Simulation summary

monoclinic MnTi$_2$Te$_4$ (C2/m) by DFT (r2SCAN) → states at Fermi level with spin-orbit coupling 0.21 per eV per atom